Simulation summary

formula & space group & case & theory & remark & result \\
\hline
cubic Mg$_6$Bi$_2$AsN & Fm$\bar{3}$m, #225 & electrons & r²SCAN + SOC & The undoped crystal's own electrons and holes change the coefficient by 10 μV/K or more up to 10¹⁸ per cm³ at 900 K, and the second set's often at heavier doping and lower temperature too. Those values hang on the gap, and on giving electrons and holes the same relaxation time. r2SCAN usually makes a gap too narrow. HSE06 gives these bands a gap of 0.39 eV & max. power factor/τ (Seebeck magnitude ≥ 100 μV/K, T = 300 K) 0.64 ×10¹⁰ W/(m K² s) \\
tri-α-PbO2-type ZnTa$_2$O$_6$ & - & electrons & HSE06 + SOC & - & peak τ-scaled power factor σS²/τ at 300 K 7.3 ×10¹⁰ W/(m K² s); peak τ-scaled power factor σS²/τ at 600 K 17 ×10¹⁰ W/(m K² s); peak τ-scaled power factor σS²/τ at 900 K 26 ×10¹⁰ W/(m K² s) \\
half-Heusler ScPdBi & - & electrons & HSE06 + SOC & - & peak τ-scaled power factor σS²/τ at 300 K 23 ×10¹⁰ W/(m K² s); peak τ-scaled power factor σS²/τ at 600 K 56 ×10¹⁰ W/(m K² s); peak τ-scaled power factor σS²/τ at 900 K 93 ×10¹⁰ W/(m K² s) \\
orthorhombic BaIn$_2$Se$_2$S$_2$ & Cccm, #66 & electrons & r²SCAN + SOC & - & max. power factor/τ (Seebeck magnitude ≥ 100 μV/K, T = 300 K) 9.8 ×10¹⁰ W/(m K² s) \\
trigonal Ba$_2$H$_3$Br & P$\bar{3}$m1, #164 & electrons & HSE06 + SOC & - & peak τ-scaled power factor σS²/τ at 300 K 14 ×10¹⁰ W/(m K² s); peak τ-scaled power factor σS²/τ at 600 K 45 ×10¹⁰ W/(m K² s); peak τ-scaled power factor σS²/τ at 900 K 83 ×10¹⁰ W/(m K² s) \\
monoclinic Cd$_5$(BO$_3$)$_3$F & Cm, #8 & electrons & HSE06 + SOC & - & peak τ-scaled power factor σS²/τ at 300 K 2.6 ×10¹⁰ W/(m K² s); peak τ-scaled power factor σS²/τ at 600 K 7.3 ×10¹⁰ W/(m K² s); peak τ-scaled power factor σS²/τ at 900 K 13 ×10¹⁰ W/(m K² s) \\
trigonal BiSiTe$_3$ & P$\bar{3}$1m, #162 & electrons & HSE06 + SOC & - & max. power factor/τ (Seebeck magnitude ≥ 100 μV/K, T = 300 K) 1.8 ×10¹⁰ W/(m K² s); max. power factor/τ (Seebeck magnitude ≥ 100 μV/K, T = 600 K) 6.0 ×10¹⁰ W/(m K² s); max. power factor/τ (Seebeck magnitude ≥ 100 μV/K, T = 900 K) 24 ×10¹⁰ W/(m K² s) \\
orthorhombic Ba$_2$SrS$_3$ & Immm, #71 & holes & r²SCAN + SOC & - & peak τ-scaled power factor σS²/τ at 300 K 29 ×10¹⁰ W/(m K² s); peak τ-scaled power factor σS²/τ at 600 K 69 ×10¹⁰ W/(m K² s); peak τ-scaled power factor σS²/τ at 900 K 92 ×10¹⁰ W/(m K² s) \\